At the DFT (r2SCAN) level, Ga5Ag5Ca2 (space group Pmmm) shows a width of the hyperbolic region of 0.00 eV and a mean imaginary dielectric constant ε₂ due to interband transitions at wavelengths of 800 to 2500 nm of 35. According to DFT (r2SCAN), Ga2In2Ge (space group P4/mbm) has a width of the hyperbolic region of 0.00 eV and a mean imaginary dielectric constant ε₂ due to interband transitions at wavelengths of 800 to 2500 nm of 103. At the DFT (r2SCAN) level, Cu2MgY3 (space group P4/mmm) shows a width of the hyperbolic region of 0.00 eV and a mean imaginary dielectric constant ε₂ due to interband transitions at wavelengths of 800 to 2500 nm of 32. According to DFT (r2SCAN), InAuBa (space group P-62m) has a width of the hyperbolic region of 0.00 eV and a mean imaginary dielectric constant ε₂ due to interband transitions at wavelengths of 800 to 2500 nm of 35. According to DFT (r2SCAN), Ba8Au2In3 (space group Cmmm) has a width of the hyperbolic region of 0.00 eV and a mean imaginary dielectric constant ε₂ due to interband transitions at wavelengths of 800 to 2500 nm of 27. At the DFT (r2SCAN) level, BiGa3Pd4La2 (space group P-4m2) shows a width of the hyperbolic region of 0.00 eV and a mean imaginary dielectric constant ε₂ due to interband transitions at wavelengths of 800 to 2500 nm of 44. According to DFT (r2SCAN), InCu2Er2 (space group P4/mbm) has a width of the hyperbolic region of 0.00 eV and a mean imaginary dielectric constant ε₂ due to interband transitions at wavelengths of 800 to 2500 nm of 31. According to DFT (r2SCAN), Y3Ni3Si (space group C2/m) has a width of the hyperbolic region of 0.00 eV and a mean imaginary dielectric constant ε₂ due to interband transitions at wavelengths of 800 to 2500 nm of 36.